Calculated properties

Formula, Symmetry, Case, experiment, Theory, Remark, Formation energy [eV per atom]
tetragonal SrIrGa₆, P4/mmm, -, -, r2SCAN meta-GGA, -, -0.47
Rh2AlGa, R-3m, 2 + 2 superlattice, -, PET-MAD-S 1.6 (machine-learned potential), -, -0.95
Ca3TaTi2O9, P-3m1, -, -, MS-B86bl, doubtful: it includes the strain energy of another functional's geometry, -2.93
rhombohedral LuGaAl₂Se₆, R3m, -, -, r²SCAN+D3(BJ)-ATM, doubtful: it includes the strain energy of another functional's geometry, -1.15
Sb2AsO2, C2/m, -, -, r²SCAN+D3(BJ), -, -0.83
CsOH, Cmc21, -, CsOH (Cmcm): formation enthalpy = -416.2 kJ/mol (298.15 K), HSE06 hybrid DFT, -, -1.29
monoclinic Cd(H₂PO₄)₂·2H₂O, P2₁/c, -, -, r²SCAN+rVV10, -, -1.59
orthorhombic Ti₂Ge₂O₅, P222₁, -, -, r²SCAN+U, -, -2.45